| compound | symmetry | functional | λ |
|---|---|---|---|
| cubic MoRe | Pm-3m, #221 | linear response in r2SCAN | 1.49 |